HfNbB$_2$ (space group Amm2)
functional: DFT (PBEsol)
unit cell volume (8 atoms): 95.28 Å³

ZnBaP$_2$O$_7$ (space group P$\bar{1}$)
functional: DFT (PBE)
unit cell volume (Z = 2): 304.3 Å³

La$_4$S$_2$I$_3$ (space group P$\bar{3}$m1)
functional: r2SCAN+rVV10
unit cell volume (9 atoms): 288.1 Å³

MoNb$_2$Ti (space group Immm)
functional: r2SCAN meta-GGA
unit cell volume: 136.4 Å³
number of formula units Z: 2

Al$_9$RhMoW (space group P312)
functional: MS0
unit cell volume (12 atoms): 179.2 Å³

Zn$_2$Ni$_2$SbAs (space group P4mm)
functional: DFT (PBEsol)
unit cell volume: 87.52 Å³
number of formula units Z: 1

ScZr3 (space group P-6m2)
functional: PET-OMat-S (machine-learned potential)
unit cell volume: 94.39 Å³
number of formula units Z: 1
volume per atom: 23.60 Å³

wurtzite ZnO
functional: DFT-LDA
unit cell volume: 44.89 Å³
number of formula units Z: 2
volume per atom: 11.22 Å³

GaZn$_2$La$_3$ (space group P4/mmm)
functional: HSE06 hybrid DFT
unit cell volume (Z = 1): 162.1 Å³
volume per atom: 27.02 Å³

CoCu$_2$GeO$_5$ (space group C2/m)
functional: r2SCAN meta-GGA
unit cell volume: 421.5 Å³
number of atoms in the cell: 36

Nb$_2$CAl MAX phase (space group P6$_3$/mmc)
functional: r2SCAN meta-GGA
unit cell volume (8 atoms): 116.3 Å³
volume per atom: 14.54 Å³

AlIrTiCa (space group F$\bar{4}$3m)
functional: N12
unit cell volume: 264.3 Å³
number of atoms in the cell: 16
volume per atom: 16.52 Å³